First-principles data

TlLuTe2 in R-3m was studied in GGA-PBEsol, where its volume of the unit cell (hexagonal axes) equals 384.5 Å³ and its number of formula units Z equals 3.
Pb4SSeTe2 in C2/m was studied in PET-MAD-S 1.6 (machine-learned potential), where its volume of the unit cell equals 504.8 Å³, its number of formula units Z equals 2 and its volume per atom equals 31.55 Å³.
Within HISS+SOC, AgPdHf4 in Cmmm is found to have a volume of the unit cell of 240.8 Å³, a number of atoms in the cell of 12 and a volume per atom of 20.07 Å³.
alpha-LaC2 was studied in GGA-PBE, where its volume of the unit cell equals 102.5 Å³, its number of formula units Z equals 2 and its volume per atom equals 17.08 Å³.
NbAlO4 in P2/c was studied in GGA-PBEsol, where its volume of the unit cell (Z = 2) equals 120.2 Å³ and its volume per atom equals 10.01 Å³.
Within r2SCAN+rVV10, C9H6Br2Cl2N4O2 in P-1 is found to have a volume of the unit cell of 619.5 Å³ and a number of atoms in the cell of 50.
Within GGA-PBEsol, AlGa2InSb4 in Ama2 is found to have a volume of the unit cell of 968.2 Å³ and a number of atoms in the cell of 32.
Within r2SCAN+SOC, Mo2Zr3HfSi4 in Amm2 is found to have a volume of the unit cell of 339.6 Å³ and a number of formula units Z of 2.
Within EAM (force field), α′-FeCo is found to have a volume of the unit cell (2 atoms) of 22.75 Å³.
NiCuH in P4/mmm was studied in r2SCAN+rVV10, where its volume of the unit cell equals 23.79 Å³ and its number of formula units Z equals 1.
GaRh7 in Fm-3m was studied in r²SCAN, where its volume of the unit cell equals 438.7 Å³ and its number of atoms in the cell equals 32.
Ga7Ni2Ca3 in R-3m was studied in GGA-PBE, where its volume of the unit cell (hexagonal axes) equals 671.0 Å³, its number of atoms in the cell equals 36 and its volume per atom equals 18.64 Å³.
Within r2SCAN+U, TaNi2Bi3O9 in P21/c is found to have a volume of the unit cell (Z = 4) of 746.4 Å³ and a volume per atom of 12.44 Å³.
Within GGA-PBEsol, Sr2SeSO2 in Pm (remark: doubtful: the cells may differ in a second way, such as a distortion that only some of them made, so their differences needn't come from the stated change) is found to have a volume of the unit cell of 124.7 Å³, a number of formula units Z of 1 and a volume per atom of 20.78 Å³.
Within HSEsol, Pt5Sn in P-62m is found to have a volume of the unit cell of 92.97 Å³, a number of atoms in the cell of 6 and a volume per atom of 15.50 Å³.
Hg3Cd3Se5Te in P3m1 was studied in PBEsol+D3, where its volume of the unit cell (Z = 1) equals 346.1 Å³ and its volume per atom equals 28.84 Å³.
Within SevenNet-l3i5+D3(BJ) (machine-learned potential), Na2PtC6N6 in P-31m is found to have a volume of the unit cell (15 atoms) of 244.3 Å³.
Within OFR2, Au2NaCs3AsP in Pm is found to have a volume of the unit cell of 286.7 Å³ and a number of formula units Z of 1.
Mg4P6Sb12S in I-43m was studied in MS1, where its volume of the unit cell equals 1484 Å³, its number of atoms in the cell equals 46 and its volume per atom equals 32.25 Å³.
ScTaO4 in Cmc21 was studied in revPBE, where its volume of the unit cell equals 318.2 Å³ and its number of atoms in the cell equals 24.
Within r2SCAN+D3, H6P3O5Cl3 in P1 is found to have a volume of the unit cell (Z = 1) of 252.8 Å³ and a volume per atom of 14.87 Å³.
Within MACE-MPA-0 (machine-learned potential), Sn2Al3MnY3 in P-62m is found to have a volume of the unit cell of 199.0 Å³ and a number of atoms in the cell of 9.
SrMgGe in P-6m2 was studied in GGA-PBE, where its volume of the unit cell equals 86.35 Å³ and its number of atoms in the cell equals 3.
Within PET-MAD-S 1.6 (machine-learned potential), Al2NP in Pmc21 is found to have a volume of the unit cell of 118.4 Å³ and a number of atoms in the cell of 8.